{"formula": "hexagonal germanium dioxide", "xc": "G0W0 from r2SCAN", "calculated G0W0 direct quasiparticle gap [eV]": 6.75}